NaLuP2Se6 (P-31c) was studied in r²SCAN+rVV10 shifted to the HSE06 gap, where its photon energy at which the direct absorption coefficient reaches 1 μm⁻¹ equals 3.16 eV, its theoretical E_onset − Eg equals 0.09 eV, its photon energy at which the direct absorption coefficient reaches 10 μm⁻¹ equals 3.44 eV, its α at 589 nm (direct transitions only) equals 0.00 per μm and its ideal solar cell efficiency η (thickness L = 0.5 μm, direct absorption) equals 3.0 %.
RbKTl2Br4 (P2/m) was studied in r²SCAN+rVV10 shifted to the HSE06 gap, where its photon energy at which the direct absorption coefficient reaches 1 μm⁻¹ equals 4.31 eV, its theoretical E_onset − Eg equals 0.23 eV, its photon energy at which the direct absorption coefficient reaches 10 μm⁻¹ equals 4.93 eV, its α at 589 nm (direct transitions only) equals 0.00 per μm and its ideal solar cell efficiency η (thickness L = 0.5 μm, direct absorption) equals 0.0 %.
RbAgTiF6 (P312) was studied in r²SCAN shifted to the HSE06 gap, where its photon energy at which the direct absorption coefficient reaches 1 μm⁻¹ equals 4.67 eV, its theoretical E_onset − Eg equals 0.01 eV, its photon energy at which the direct absorption coefficient reaches 10 μm⁻¹ equals 4.73 eV, its α at 589 nm (direct transitions only) equals 0.00 per μm and its ideal solar cell efficiency η (thickness L = 0.5 μm, direct absorption) equals 0.0 %.
C2H6N4NaO4P (C2/c) was studied in r²SCAN+rVV10 shifted to the HSE06 gap, where its photon energy at which the direct absorption coefficient reaches 1 μm⁻¹ equals 6.72 eV, its theoretical E_onset − Eg equals 0.25 eV, its photon energy at which the direct absorption coefficient reaches 10 μm⁻¹ equals 6.86 eV, its α at 589 nm (direct transitions only) equals 0.00 per μm and its ideal solar cell efficiency η (thickness L = 0.5 μm, direct absorption) equals 0.0 %.
Within r²SCAN+rVV10 shifted to the HSE06 gap, C8H6MoO3 (P21/c) is found to have a photon energy at which the direct absorption coefficient reaches 1 μm⁻¹ of 4.48 eV, a theoretical E_onset − Eg of 0.01 eV, a photon energy at which the direct absorption coefficient reaches 10 μm⁻¹ of 4.51 eV, an α at 589 nm (direct transitions only) of 0.00 per μm and an ideal solar cell efficiency η (thickness L = 0.5 μm, direct absorption) of 0.0 %.
RbK2VBr6 (R3) was studied in r²SCAN+U+rVV10 shifted to the HSE06 gap, where its photon energy at which the direct absorption coefficient reaches 1 μm⁻¹ equals 2.99 eV, its theoretical E_onset − Eg equals 0.08 eV, its photon energy at which the direct absorption coefficient reaches 10 μm⁻¹ equals 4.79 eV, its α at 589 nm (direct transitions only) equals 0.00 per μm and its ideal solar cell efficiency η (thickness L = 0.5 μm, direct absorption) equals 3.1 %.
Within r²SCAN shifted to the HSE06 gap, MgSeO4 (Pnma) is found to have a photon energy at which the direct absorption coefficient reaches 1 μm⁻¹ of 6.24 eV, a theoretical E_onset − Eg of 0.61 eV, a photon energy at which the direct absorption coefficient reaches 10 μm⁻¹ of 6.67 eV, an α at 589 nm (direct transitions only) of 0.00 per μm and an ideal solar cell efficiency η (thickness L = 0.5 μm, direct absorption) of 0.0 %.
Cs3KTl2Br6 (C2/m) was studied in r²SCAN+rVV10 shifted to the HSE06 gap, where its photon energy at which the direct absorption coefficient reaches 1 μm⁻¹ equals 4.63 eV, its theoretical E_onset − Eg equals 0.22 eV, its photon energy at which the direct absorption coefficient reaches 10 μm⁻¹ equals 5.02 eV, its α at 589 nm (direct transitions only) equals 0.00 per μm and its ideal solar cell efficiency η (thickness L = 0.5 μm, direct absorption) equals 0.0 %.
Within r²SCAN shifted to the HSE06 gap, MgSnP2O7 (P21/c) is found to have a photon energy at which the direct absorption coefficient reaches 1 μm⁻¹ of 4.87 eV, a theoretical E_onset − Eg of 0.12 eV, a photon energy at which the direct absorption coefficient reaches 10 μm⁻¹ of 4.87 eV, an α at 589 nm (direct transitions only) of 0.00 per μm and an ideal solar cell efficiency η (thickness L = 0.5 μm, direct absorption) of 0.0 %.
HgSiF6 (R-3) was studied in r²SCAN shifted to the HSE06 gap, where its photon energy at which the direct absorption coefficient reaches 1 μm⁻¹ equals 6.00 eV, its theoretical E_onset − Eg equals 0.74 eV, its photon energy at which the direct absorption coefficient reaches 10 μm⁻¹ equals 6.52 eV, its α at 589 nm (direct transitions only) equals 0.00 per μm and its ideal solar cell efficiency η (thickness L = 0.5 μm, direct absorption) equals 0.0 %.
Within r²SCAN+rVV10 shifted to the HSE06 gap, hungchaoite (MgB4O5(OH)4·7H2O) is found to have a photon energy at which the direct absorption coefficient reaches 1 μm⁻¹ of 7.88 eV, a theoretical E_onset − Eg of 0.73 eV, a photon energy at which the direct absorption coefficient reaches 10 μm⁻¹ of 9.15 eV, an α at 589 nm (direct transitions only) of 0.00 per μm and an ideal solar cell efficiency η (thickness L = 0.5 μm, direct absorption) of 0.0 %.
Within r²SCAN shifted to the HSE06 gap + SOC, CsLi2I3 (P-4m2) is found to have a photon energy at which the direct absorption coefficient reaches 1 μm⁻¹ of 4.96 eV, a theoretical E_onset − Eg of 0.10 eV, a photon energy at which the direct absorption coefficient reaches 10 μm⁻¹ of 5.69 eV, an α at 589 nm (direct transitions only) of 0.00 per μm and an ideal solar cell efficiency η (thickness L = 0.5 μm, direct absorption) of 0.0 %.
Within r²SCAN+U shifted to the HSE06 gap, ZnCoF6 (R-3) is found to have a photon energy at which the direct absorption coefficient reaches 1 μm⁻¹ of 3.67 eV, a theoretical E_onset − Eg of 0.08 eV, a photon energy at which the direct absorption coefficient reaches 10 μm⁻¹ of 3.92 eV, an α at 589 nm (direct transitions only) of 0.00 per μm and an ideal solar cell efficiency η (thickness L = 0.5 μm, direct absorption) of 0.6 %.
Within r²SCAN shifted to the HSE06 gap, GdMoO4Br (P-1) is found to have a photon energy at which the direct absorption coefficient reaches 1 μm⁻¹ of 3.92 eV, a theoretical E_onset − Eg of 1.03 eV, a photon energy at which the direct absorption coefficient reaches 10 μm⁻¹ of 4.43 eV, an α at 589 nm (direct transitions only) of 0.00 per μm and an ideal solar cell efficiency η (thickness L = 0.5 μm, direct absorption) of 0.5 %.
Within r²SCAN+rVV10 shifted to the HSE06 gap, SiSeS (C2/m) is found to have a photon energy at which the direct absorption coefficient reaches 1 μm⁻¹ of 3.82 eV, a theoretical E_onset − Eg of 0.67 eV, a photon energy at which the direct absorption coefficient reaches 10 μm⁻¹ of 4.55 eV, an α at 589 nm (direct transitions only) of 0.00 per μm and an ideal solar cell efficiency η (thickness L = 0.5 μm, direct absorption) of 0.3 %.
Within r²SCAN shifted to the HSE06 gap, K2Mg2Nb4O13 (C2/m) is found to have a photon energy at which the direct absorption coefficient reaches 1 μm⁻¹ of 4.71 eV, a theoretical E_onset − Eg of 0.23 eV, a photon energy at which the direct absorption coefficient reaches 10 μm⁻¹ of 5.43 eV, an α at 589 nm (direct transitions only) of 0.00 per μm and an ideal solar cell efficiency η (thickness L = 0.5 μm, direct absorption) of 0.0 %.
TlPbGaF6 (P312) was studied in r²SCAN shifted to the HSE06 gap + SOC, where its photon energy at which the direct absorption coefficient reaches 1 μm⁻¹ equals 5.54 eV, its theoretical E_onset − Eg equals 0.43 eV, its photon energy at which the direct absorption coefficient reaches 10 μm⁻¹ equals 5.56 eV, its α at 589 nm (direct transitions only) equals 0.00 per μm and its ideal solar cell efficiency η (thickness L = 0.5 μm, direct absorption) equals 0.0 %.
Cs2UBr5Cl (I4mm) was studied in r²SCAN+U shifted to the HSE06 gap, where its photon energy at which the direct absorption coefficient reaches 1 μm⁻¹ equals 3.19 eV, its theoretical E_onset − Eg equals 0.10 eV, its photon energy at which the direct absorption coefficient reaches 10 μm⁻¹ equals 5.17 eV, its α at 589 nm (direct transitions only) equals 0.00 per μm and its ideal solar cell efficiency η (thickness L = 0.5 μm, direct absorption) equals 0.8 %.
Li2TeO3 (P-1) was studied in r²SCAN+rVV10 shifted to the HSE06 gap, where its photon energy at which the direct absorption coefficient reaches 1 μm⁻¹ equals 4.80 eV, its theoretical E_onset − Eg equals 0.17 eV, its photon energy at which the direct absorption coefficient reaches 10 μm⁻¹ equals 4.92 eV, its α at 589 nm (direct transitions only) equals 0.00 per μm and its ideal solar cell efficiency η (thickness L = 0.5 μm, direct absorption) equals 0.0 %.
Within r²SCAN+rVV10 shifted to the HSE06 gap, KScGeBr6 (P-31c) is found to have a photon energy at which the direct absorption coefficient reaches 1 μm⁻¹ of 3.83 eV, a theoretical E_onset − Eg of 0.00 eV, a photon energy at which the direct absorption coefficient reaches 10 μm⁻¹ of 3.83 eV, an α at 589 nm (direct transitions only) of 0.00 per μm and an ideal solar cell efficiency η (thickness L = 0.5 μm, direct absorption) of 0.2 %.
Within r²SCAN+rVV10 shifted to the HSE06 gap, Cs2GeB4S9 (C2) is found to have a photon energy at which the direct absorption coefficient reaches 1 μm⁻¹ of 3.48 eV, a theoretical E_onset − Eg of 0.31 eV, a photon energy at which the direct absorption coefficient reaches 10 μm⁻¹ of 4.02 eV, an α at 589 nm (direct transitions only) of 0.00 per μm and an ideal solar cell efficiency η (thickness L = 0.5 μm, direct absorption) of 1.3 %.
AgUBr5 (C2/c) was studied in r²SCAN+rVV10 shifted to the HSE06 gap, where its photon energy at which the direct absorption coefficient reaches 1 μm⁻¹ equals 3.10 eV, its theoretical E_onset − Eg equals 0.09 eV, its α at 589 nm (direct transitions only) equals 0.00 per μm and its ideal solar cell efficiency η (thickness L = 0.5 μm, direct absorption) equals 2.5 %.
RbTlSO4 (Cmcm) was studied in r²SCAN shifted to the HSE06 gap, where its photon energy at which the direct absorption coefficient reaches 1 μm⁻¹ equals 4.73 eV, its theoretical E_onset − Eg equals 0.04 eV, its photon energy at which the direct absorption coefficient reaches 10 μm⁻¹ equals 5.88 eV, its α at 589 nm (direct transitions only) equals 0.00 per μm and its ideal solar cell efficiency η (thickness L = 0.5 μm, direct absorption) equals 0.0 %.
Rb3Tl3CrBr8 (C2/m) was studied in r²SCAN+U+rVV10 shifted to the HSE06 gap, where its photon energy at which the direct absorption coefficient reaches 1 μm⁻¹ equals 2.99 eV, its theoretical E_onset − Eg equals 0.10 eV, its photon energy at which the direct absorption coefficient reaches 10 μm⁻¹ equals 5.93 eV, its α at 589 nm (direct transitions only) equals 0.00 per μm and its ideal solar cell efficiency η (thickness L = 0.5 μm, direct absorption) equals 1.1 %.